Calculated properties

yttrium cobalt tin antimonide YCo4Sn3Sb9 (space group Cm, No. 8) | r2SCAN+rVV10 | volume of the unit cell (34 atoms) 746.3 Å³ | volume per atom 21.95 Å³
ordered Mg0.5Zn0.5Te (space group P-4m2, No. 115) | PBE | cell volume V 129.9 Å³ | number of atoms in the cell 4 | volume per atom 32.49 Å³
Hf-Fe-Ir-Ga compound HfFeIrGa (space group F-43m, No. 216) | PBEsol | cell volume V (Z = 4) 229.1 Å³ | volume per atom 14.32 Å³
Ru-Ir compound RuIr3 (space group P-6m2, No. 187) | SevenNet-0 (machine-learned potential) | cell volume 57.66 Å³ | number of atoms in the cell 4 | volume per atom 14.42 Å³
tantalum boride TaB12 (space group Fm-3m, No. 225) | r2SCAN | conventional cell volume 393.2 Å³ | number of formula units Z 4
beryllium oxide BeO (space group R3m, No. 160) | r2SCAN | unit cell volume (hexagonal axes, 30 atoms) 205.5 Å³
platinum gold zirconium oxide Pt2Au2ZrO5 (space group R3m, No. 160) | r2SCAN | conventional cell volume (hexagonal axes, 30 atoms) 422.7 Å³
SmCsGeSe4 (space group P212121, No. 19) | r2SCAN | volume of the conventional unit cell (Z = 4) 900.5 Å³